Calculated properties

When EuSrP2 in P-62m is calculated with PBE+U (remark: another spin order may be lower), the net moment per formula unit is 7.0 μB.